crystal	symmetry	functional	E_hull [meV atom⁻¹]	energy of cohesion [eV atom⁻¹]	DOS(EF) [per eV per atom]	bare Sommerfeld coefficient [mJ/(mol K²)]	crystal density [g/cc]	SOC-corrected formation energy [eV atom⁻¹]
K2LaPaTe4	No. 10	r²SCAN+rVV10	23	4.30	0.28	5.20	5.36	-1.419